Pt2CuCd (P4/mmm, no. 123)
functional: r2SCAN meta-GGA
volume of the conventional unit cell (4 atoms): 61.12 Å³
volume per atom: 15.28 Å³

Li2DyPb (Fm-3m, no. 225)
functional: r2SCAN meta-GGA
volume of the conventional unit cell (Z = 4): 321.4 Å³
volume per atom: 20.09 Å³

Nb2MoRu (Fm-3m, no. 225)
functional: WC
volume of the conventional unit cell (16 atoms): 256.0 Å³

Cu3Au-type PtNi3
functional: DFT-LDA
volume of the conventional unit cell: 45.40 Å³
number of atoms in the cell: 4
volume per atom: 11.35 Å³

Ca2TiSnO6 (P4/mmm, no. 123)
functional: MACE-MPA-0 (machine-learned potential)
volume of the conventional unit cell (Z = 1): 126.1 Å³

Fe2PtPdNi8 (Pm, no. 6)
functional: PET-OMat-S (machine-learned potential)
volume of the conventional unit cell: 141.8 Å³
number of atoms in the cell: 12

Ba2HfPbO6 (P4/mmm, no. 123)
functional: DFT (PBE)
volume of the conventional unit cell (10 atoms): 155.5 Å³

TaRu (P4/mmm)
functional: SCAN
volume of the conventional unit cell: 30.95 Å³
number of formula units Z: 1

Hg3PuTe2F6 (C2/m, no. 12)
functional: r2SCAN+rVV10
volume of the conventional unit cell: 464.9 Å³
number of formula units Z: 2

ThPaTc2 (Fm-3m, no. 225)
functional: r2SCAN meta-GGA
volume of the conventional unit cell: 342.6 Å³
number of formula units Z: 4

Ca3Mg4 (P63/m, no. 176)
functional: MACE-MPA-0 (machine-learned potential)
volume of the conventional unit cell: 419.2 Å³
number of formula units Z: 2
volume per atom: 29.94 Å³

In5AlP5Sb (P3m1, no. 156)
functional: r2SCAN meta-GGA
volume of the conventional unit cell (Z = 1): 314.9 Å³
volume per atom: 26.24 Å³

PrNi (Cmcm)
functional: HSE06 hybrid DFT
volume of the conventional unit cell (8 atoms): 178.2 Å³

AuSbS2 (Pnma, no. 62)
functional: rVV10
volume of the conventional unit cell (Z = 4): 398.6 Å³
volume per atom: 24.91 Å³

tetragonal BiOBr
functional: r2SCAN+D4
volume of the conventional unit cell (6 atoms): 126.8 Å³
volume per atom: 21.13 Å³

WMo2Co (R-3m, no. 166)
functional: EAM (force field)
remark: doubtful: it relaxed to a cell whose proportions differ from the given one's by over 8%
volume of the conventional unit cell (hexagonal axes): 190.2 Å³
number of formula units Z: 3

rock-salt GaP (Fm-3m, no. 225)
functional: DFT-LDA
volume of the conventional unit cell (Z = 4): 129.8 Å³
volume per atom: 16.22 Å³

V3Fe (Pm-3n)
functional: HSE06 hybrid DFT
volume of the conventional unit cell: 96.13 Å³
number of formula units Z: 2

CdSiPSb (I212121, no. 24)
functional: r2SCAN meta-GGA
volume of the conventional unit cell (16 atoms): 407.8 Å³

MnVCl4I2 (C2/m, no. 12)
functional: rVV10
volume of the conventional unit cell: 439.3 Å³
number of atoms in the cell: 16

WFe2ScN (P4/mmm, no. 123)
functional: DFT (PBEsol)
volume of the conventional unit cell: 61.02 Å³
number of formula units Z: 1

K2HfO3 (P63/mcm)
functional: r2SCAN+rVV10
volume of the conventional unit cell: 357.4 Å³
number of formula units Z: 4

Ba2NiZn (R3m, no. 160)
functional: WC
volume of the conventional unit cell (hexagonal axes, Z = 3): 382.8 Å³

BaAl3Si (I4mm, no. 107)
functional: HSE06 hybrid DFT
volume of the conventional unit cell: 223.5 Å³
number of atoms in the cell: 10
volume per atom: 22.35 Å³